Computed values

Nb₂TiHfN₄ (space group P2/m) by MACE-MPA-0 (machine-learned potential) → unit cell volume 86.56 Å³, number of formula units Z 1
Al₆CoRu₅ (space group Cmmm) by r2SCAN meta-GGA → conventional cell volume (24 atoms) 311.4 Å³
alpha-cristobalite GeO₂ (space group P4₁2₁2) by PET-OMat-S (machine-learned potential) → volume of the unit cell (12 atoms) 188.9 Å³, volume per atom 15.74 Å³
Al₂PtTa₄Nb (space group Pm) by DFT (PBEsol) → volume of the conventional unit cell 132.7 Å³, number of atoms in the cell 8
NbBiC₂ (space group R3m) by PBE+D3(BJ) → unit cell volume (hexagonal axes, Z = 3) 220.1 Å³
VNbN₂ (space group P3m1) by DFT (PBE) → unit cell volume 48.39 Å³, number of atoms in the cell 4
SiGeSe₄O₁₂ (space group P1̄) by r2SCAN+D3(BJ) → cell volume V 240.5 Å³, number of formula units Z 1
MoAg (space group R-3m) by DFT-LDA → cell volume V (hexagonal axes, Z = 3) 93.11 Å³, volume per atom 15.52 Å³
CuIrTi (space group Cmcm) by DFT (PBEsol) → unit cell volume 164.8 Å³, number of atoms in the cell 12
KF₂ (space group I4/mmm) by MS1 → unit cell volume 103.3 Å³, number of formula units Z 2
AlZnTl₂LiS₄ (space group C222) by r2SCAN meta-GGA → unit cell volume (Z = 2) 395.8 Å³
Zn₃CoTi₄ (space group P4/mmm) by HSE06 hybrid DFT → unit cell volume 117.0 Å³, number of atoms in the cell 8
Pd₇Fe₂ (space group Fmmm) by DFT (PBEsol) → volume of the unit cell (36 atoms) 505.3 Å³
Zr₂PtS₃Se₃ (space group P3m1) by SCAN+rVV10 → cell volume (Z = 1) 205.2 Å³
Zn₂Ca₂SrBaTe₆ (space group Amm2) by HISS → unit cell volume 790.3 Å³, number of formula units Z 2
α-Mn₂SiO₄ by rVV10 → unit cell volume (28 atoms) 334.6 Å³
Cr2O3F (space group Pmc21) by r2SCAN+U → unit cell volume (12 atoms) 128.6 Å³
CuAsSe (space group Pnma) by DFT-LDA → unit cell volume 250.4 Å³, number of atoms in the cell 12
BeBr2 (space group Ibam) by r2SCAN+D3 → unit cell volume 317.8 Å³, number of formula units Z 4
ZnHg₆SeTe₆ (space group R3m) by Stillinger-Weber (force field) → conventional cell volume (hexagonal axes) 1340 Å³, number of atoms in the cell 42
PdPtSi₂ (space group P2₁/m) by PET-OMat-S (machine-learned potential) → unit cell volume 121.7 Å³, number of formula units Z 2, volume per atom 15.21 Å³
AlLa₂O₃N (space group I4mm) by r2SCAN meta-GGA → conventional cell volume (Z = 2) 181.6 Å³
B19 IrW by optB88-vdW → volume of the conventional unit cell (Z = 2) 60.96 Å³, volume per atom 15.24 Å³
MoTl₂O₆ (space group I4₁/acd) by r2SCAN meta-GGA → unit cell volume 997.9 Å³, number of atoms in the cell 72, volume per atom 13.86 Å³
PbAl₂ (space group P3̄m1) by PET-MAD-S 1.6 (machine-learned potential) → conventional cell volume (3 atoms) 65.69 Å³
ordered Sn₀.₅Si₀.₅O₂ (space group P4̄2₁m) by DFT-LDA → unit cell volume 116.4 Å³, number of atoms in the cell 12
Al₂Pt₂CoCrTi₂ (space group F222) by PET-OMat-S (machine-learned potential) → unit cell volume (Z = 8) 903.9 Å³, volume per atom 14.12 Å³
In6Ga6As2PSb9 (space group P1) by PET-MAD-S 1.6+D3(BJ) (machine-learned potential) → volume of the conventional unit cell (24 atoms) 707.0 Å³
VTaLiNaO₆ (space group R3) by PBE+U → unit cell volume (hexagonal axes) 331.3 Å³, number of atoms in the cell 30
ZrHf₂CaN₄ (space group P2/m) by r2SCAN meta-GGA → cell volume (8 atoms) 97.92 Å³
TiAl₂N₃ (space group P3̄m1) by r2SCAN meta-GGA → volume of the unit cell 52.14 Å³, number of atoms in the cell 6, volume per atom 8.690 Å³
MoWHf₄Te₄ (space group Cmmm) by r2SCAN+rVV10 → cell volume 464.2 Å³, number of formula units Z 2